Calculated properties

formula	symmetry	theory	result
Sc2N	I4_1/amd	PET-OMat-S (machine-learned potential)	lowest optical phonon at the zone centre (negative if imaginary) 186.5 cm⁻¹
Ni2CaLa2	Cmmm	MACE-MPA-0 (machine-learned potential)	lowest optical phonon at the zone centre (negative if imaginary) 48.96 cm⁻¹
NbAg3Se4	P-43m	PET-OMat-S (machine-learned potential)	lowest optical phonon at the zone centre (negative if imaginary) 43.79 cm⁻¹; mean lattice thermal conductivity at 300 K 1.896 W/(m K); mean lattice thermal conductivity at 300 K with a single isotope of each element 1.903 W/(m K)
Al3In2NSb4	R3m	MACE-MPA-0 (machine-learned potential)	lowest optical phonon at the zone centre (negative if imaginary) -157.1 cm⁻¹
ZrNiCuZn	F-43m	PBEsol	lowest optical phonon at the zone centre (negative if imaginary) 114.9 cm⁻¹
BaPtAu4	Cmmm	SevenNet-0 (machine-learned potential)	lowest optical phonon at the zone centre (negative if imaginary) 19.83 cm⁻¹
Nb2Ca4O9	P6_3/m	r2SCAN+D3(BJ)	lowest optical phonon at the zone centre (negative if imaginary) -73.89 cm⁻¹; mean electronic relative permittivity 3.659; long-wavelength refractive index (mean over directions) 1.913; birefringence (extraordinary less ordinary index) -0.129
Ti2SSe2Te	P3m1	r2SCAN+rVV10	lowest optical phonon at the zone centre (negative if imaginary) 27.64 cm⁻¹